Q: What does GGA-PBE give for orthorhombic Fe$_2$CoNiB$_2$ [Fmm2] (remark: another spin order may be lower)?
A: The net moment per formula unit is 5.03 μB.

Task: estimate the r2SCAN+rVV10 result for orthorhombic CsBi$_2$VO$_6$ [Pca2$_1$].
Answer: net moment per formula unit 0.00 μB

Q: What does r²SCAN give for Gd2AgZn [P4/mmm] (remark: another spin order may be lower)?
A: The magnetic moment is 15.06 μB/formula unit.

Q: What does GGA-PBE give for CaPt [Pm-3m]?
A: The total spin moment per formula unit is 0.00 μB.

Task: estimate the r2SCAN+rVV10 result for tetragonal BaAg$_2$O$_4$ [P4$_2$/mmc].
Answer: net moment per formula unit 0.00 μB

Task: estimate the r2SCAN+rVV10 result for tetragonal TiSiTe [I4/mmm].
Answer: magnetic moment 0.00 μB/formula unit

Q: What does B3LYP give for triclinic Pb$_7$CuZr$_8$O$_{24}$ [P1] (remark: the magnetic order is undecided)?
A: The magnetic moment is 1.00 μB/formula unit.

Task: estimate the r²SCAN result for beta-V2N [P-31m].
Answer: net magnetic moment per formula unit 0.00 μB